{"formula": "GeO3Rb2", "sg": "Cmc2_1, #36", "xc": "r2SCAN meta-GGA", "unit-cell volume [Å³]": 483.1, "number of atoms in the cell": 24}
{"formula": "B2MnMo2", "sg": "P4/mbm, #127", "xc": "r2SCAN meta-GGA", "unit-cell volume (Z = 2) [Å³]": 106.7, "volume per atom [Å³]": 10.67}
{"formula": "rock salt BaS", "xc": "r2SCAN meta-GGA", "unit-cell volume (8 atoms) [Å³]": 265.1}
{"formula": "Pt3S2Se2Te2", "sg": "P1, #1", "xc": "PET-OMat-S (machine-learned potential)", "unit-cell volume (9 atoms) [Å³]": 199.8}
{"formula": "Co2FeRh", "sg": "P4/mmm, #123", "xc": "DFT (PBEsol)", "unit-cell volume (4 atoms) [Å³]": 45.88, "volume per atom [Å³]": 11.47}
{"formula": "Ag2HfCl6", "sg": "R-3", "xc": "HSE06+D3(BJ)", "unit-cell volume (hexagonal axes) [Å³]": 636.1, "number of formula units Z": 3}
{"formula": "Mn2O6TiZr", "sg": "R3, #146", "xc": "DFT (PBEsol)", "unit-cell volume (hexagonal axes) [Å³]": 336.0, "number of formula units Z": 3}
{"formula": "Ge5Si3Zr2", "sg": "R3m, #160", "xc": "DFT (PBE)", "unit-cell volume (hexagonal axes) [Å³]": 733.8, "number of formula units Z": 3, "volume per atom [Å³]": 24.46}
{"formula": "P2PbZn", "sg": "I-42d, #122", "xc": "GAM", "unit-cell volume (16 atoms) [Å³]": 396.8}
{"formula": "AuCa4Zn", "sg": "P4/mmm, #123", "xc": "PET-OMat-S (machine-learned potential)", "unit-cell volume [Å³]": 180.4, "number of atoms in the cell": 6, "volume per atom [Å³]": 30.07}
{"formula": "AgO4PZn", "sg": "I-4, #82", "xc": "r2SCAN meta-GGA", "unit-cell volume (Z = 2) [Å³]": 189.5, "volume per atom [Å³]": 13.54}
{"formula": "Cu3Po4Ta", "sg": "Pc, #7", "xc": "r2SCAN meta-GGA", "unit-cell volume [Å³]": 437.4, "number of atoms in the cell": 16, "volume per atom [Å³]": 27.34}
{"formula": "HfO8SiZr2", "sg": "P-4m2, #115", "xc": "MACE-MPA-0+D3(BJ) (machine-learned potential)", "unit-cell volume (Z = 1) [Å³]": 130.6}
{"formula": "Se5Ta2", "sg": "Pmmn, #59", "xc": "PET-MAD-S 1.6+D3(BJ) (machine-learned potential)", "unit-cell volume [Å³]": 449.3, "number of formula units Z": 2, "volume per atom [Å³]": 32.09}
{"formula": "CuInNiSn", "sg": "F-43m, #216", "xc": "DFT (PBEsol)", "unit-cell volume (Z = 4) [Å³]": 273.2}
{"formula": "B4BaC2N2", "sg": "Cmce, #64", "xc": "r2SCAN meta-GGA", "unit-cell volume [Å³]": 493.2, "number of atoms in the cell": 36, "volume per atom [Å³]": 13.70}